{"compound": "HfZrN", "space_group": "Pmn2₁", "method": "r²SCAN", "conventional cell volume [Å³]": 94.37, "number of atoms in the cell": 6}
{"compound": "Cd2Zn2SeTe3", "space_group": "P3m1", "method": "Stillinger-Weber (force field)", "unit cell volume [Å³]": 235.5, "number of formula units Z": 1}
{"compound": "BaAs₂O₆", "space_group": "C2/c", "method": "SevenNet-0+D3(BJ) (machine-learned potential)", "unit cell volume (Z = 4) [Å³]": 516.2}
{"compound": "CoPd5Pb4Se4", "space_group": "P2/m", "method": "r²SCAN", "volume of the conventional unit cell [Å³]": 299.7, "number of formula units Z": 1}